Task: estimate the PBEsol result for TaNbV4 (F-43m, #216).
Answer: unit-cell volume (24 atoms) 351.9 Å³

Q: What does optB86b-vdW give for In2BiSe (R-3m, #166)?
A: The conventional cell volume (hexagonal axes, Z = 3) is 336.1 Å³.

Q: What does PET-OMat-S (machine-learned potential) give for A15 V3Co?
A: The unit cell volume (Z = 2) is 100.4 Å³.

Q: What does Stillinger-Weber (force field) give for Zn4S3Se (P3m1)?
A: The unit cell volume is 164.8 Å³ and the number of formula units Z is 1.

Q: What does MACE-MPA-0 (machine-learned potential) give for V6AlFeN2 (Amm2, #38)?
A: The conventional cell volume is 232.9 Å³, the number of formula units Z is 2 and the volume per atom is 11.64 Å³.

Q: What does PET-OMat-S (machine-learned potential) give for Sc2Al3N5 (Imm2, #44)?
A: The unit cell volume is 242.5 Å³ and the number of formula units Z is 2.

Q: What does HSE06 give for MgScTi (P3m1, #156)?
A: The conventional cell volume is 64.14 Å³ and the number of formula units Z is 1.

Task: estimate the r²SCAN result for MgZr31Ga16 (Fmm2, #42).
Answer: cell volume (192 atoms) 3913 Å³

Q: What does r²SCAN give for Na6Sr18FeRu5O36 (P-3, #147)?
A: The volume of the unit cell is 917.4 Å³ and the number of atoms in the cell is 66.

Q: What does LDA give for PbS (P21/m, #11)?
A: The unit cell volume (8 atoms) is 216.1 Å³.

Q: What does r2SCAN+U give for Sr3Fe2O5 (Immm, #71)?
A: The cell volume (20 atoms) is 291.2 Å³.

Q: What does PET-MAD-S 1.6 (machine-learned potential) give for AgGa2AsTe2 (I-4m2, #119)?
A: The unit cell volume (12 atoms) is 335.7 Å³.

Task: estimate the r²SCAN result for Li9Mg3(PO4)4F3 (P63, #173).
Answer: conventional cell volume 688.1 Å³ and number of atoms in the cell 70

Task: estimate the HSE06+D3(BJ) result for HfMo3S6Te2 (P3m1, #156).
Answer: unit cell volume (Z = 1) 228.7 Å³

Q: What does PBEsol give for RbBe4As3 (P4/mmm, #123)?
A: The conventional cell volume (8 atoms) is 140.7 Å³.

Q: What does r²SCAN give for CaPd5AlGa (Cmmm, #65)?
A: The unit cell volume (32 atoms) is 506.6 Å³.